formula, space group, method, electronic permittivity, ionic permittivity, refractive index, birefringence, reflectance below the gap, electronic polarisability [Å³ per formula unit]
orthorhombic Ba2Sc2O5, Pbam, DFT (r2SCAN), 4.10, 13.6, 2.03, 0.023, 0.115, 17.1